Q: What does DFT (r2SCAN) give for Zr10Ge6C (P-31m)?
A: The 2p-projected electron count per C site in the occupied bands is 3.3 and the normalized first moment of the occupied C 2p projected density of states about E_F is -2.95 eV.

Q: What does DFT (r2SCAN) give for Rb2CmO3 (C2/m)?
A: The 2p-projected electron count per O site in the occupied bands is 4.9 and the normalized first moment of the occupied O 2p projected density of states about E_F is -2.24 eV.

Q: What does DFT (r2SCAN) give for YFeSn2 (P-1)?
A: The 5p-projected electron count per Sn site in the occupied bands is 2.9 and the normalized first moment of the occupied Sn 5p projected density of states about E_F is -2.91 eV.

Task: estimate the DFT (r2SCAN) result for Zr2NiIr (P2_1/m).
Answer: 4d-projected electron count per Zr site in the occupied bands 3.0, normalized first moment of the occupied Zr 4d projected density of states about E_F -2.47 eV, 3d-projected electron count per Ni site in the occupied bands 8.8, normalized first moment of the occupied Ni 3d projected density of states about E_F -1.97 eV, 5d-projected electron count per Ir site in the occupied bands 8.0 and normalized first moment of the occupied Ir 5d projected density of states about E_F -3.21 eV

Task: estimate the DFT (r2SCAN) result for Na4BiIn3S8 (R-3m).
Answer: 3p-projected electron count per S site in the occupied bands 4.9 and centre of gravity of the occupied S 3p states with respect to the top of the valence band -2.19 eV

Task: estimate the DFT (r2SCAN) result for Hf3Zr6N (Cmc21).
Answer: 5d-projected electron count per Hf site in the occupied bands 2.9, normalized first moment of the occupied Hf 5d projected density of states about E_F -1.53 eV, 4d-projected electron count per Zr site in the occupied bands 3.0, normalized first moment of the occupied Zr 4d projected density of states about E_F -1.50 eV, 2p-projected electron count per N site in the occupied bands 4.1 and normalized first moment of the occupied N 2p projected density of states about E_F -5.04 eV

Task: estimate the DFT (r2SCAN) result for Ca3Ir2Cu2Si4 (Immm).
Answer: 5d-projected electron count per Ir site in the occupied bands 8.2, normalized first moment of the occupied Ir 5d projected density of states about E_F -3.63 eV, 3d-projected electron count per Cu site in the occupied bands 9.8, normalized first moment of the occupied Cu 3d projected density of states about E_F -3.48 eV, 3p-projected electron count per Si site in the occupied bands 3.4 and normalized first moment of the occupied Si 3p projected density of states about E_F -3.26 eV

Q: What does r²SCAN+U give for alluaudite-type AgCo3(HPO4)2(PO4)?
A: The 3p-projected electron count per P site in the occupied bands is 1.1, the centre of gravity of the occupied P 3p states with respect to the top of the valence band is -6.21 eV, the 2p-projected electron count per O site in the occupied bands is 5.1 and the centre of gravity of the occupied O 2p states with respect to the top of the valence band is -4.05 eV.